Simulation summary

Within r2SCAN, tetragonal PtAsO₄ in I4₁md, tetragonal is found to have a mean Bader basin volume (Pt) of 13.0 Å³, a mean Bader basin volume (As) of 7.8 Å³ and a mean Bader basin volume (O) of 11.0 Å³.